First-principles data

Calculations on Nb$_{2}$NiRh intermetallic [I4/mmm] with r²SCAN yield a V/N of 14.8 Å^3/atom.

With HSE06, we obtain for CuInSnTeSe3 [P1] (+1.2% uniaxial strain along [010]) a V/N of 28.6 Å^3/atom.

With r2SCAN+D3(BJ)-ATM, we obtain for monoclinic ordered Rb0.25K0.5Na0.25Br [No. 10] (biaxially strained by +3% in the (001) plane) a V/N of 35.3 Å^3/atom.

Calculations on bismuth manganese oxide (BiMnO$_{4}$) [I4$_{1}$/a] with r2SCAN+U yield a V/N of 12.5 Å^3/atom.

Calculations on Ba2Pt4Zn3Ga [P-4m2] with r²SCAN yield a V/N of 20.7 Å^3/atom.

With r2SCAN+D3(BJ), we obtain for Nb$_{2}$Ru intermetallic [P$\bar{3}$m1] (at 4 gigapascals) a V/N of 15.9 Å^3/atom.

Calculations on RbNa2LaBr6 [R3] with r2SCAN+rVV10 yield a V/N of 34.2 Å^3/atom.

Calculations on bismuth iron fluoride (BiFeF$_{6}$) [R$\bar{3}$] with r2SCAN+U yield a V/N of 15.2 Å^3/atom.